First-principles data

Q: What does r2SCAN give for Gd2Hf2O7 in Fd-3m?
A: The E_f is -3.80 eV/atom.

Q: What does r2SCAN give for Sc2NiPt2Zn in Ibam, no. 72?
A: The E_f is -0.89 eV/atom.

Task: estimate the PBEsol result for LaYCu2S4 in P-3m1.
Answer: E_f -1.29 eV/atom

Task: estimate the r2SCAN+rVV10 result for Cs3KTh2Te6 in C2/m.
Answer: E_f -1.45 eV/atom

Q: What does SevenNet-l3i5 (machine-learned potential) give for Pb2NbIrO6 in Fm-3m, no. 225?
A: The E_f is -1.44 eV/atom.

Q: What does LDA give for Mg3Y3CuSi2 in P-62m?
A: The E_f is -0.57 eV/atom.

Task: estimate the r2SCAN result for TiCrAs2 in P-3m1, no. 164.
Answer: E_f -0.73 eV/atom

Task: estimate the HSE06 result for LaYAuPd in F-43m, no. 216 (remark: doubtful: it includes the strain energy of another functional's geometry).
Answer: E_f -0.86 eV/atom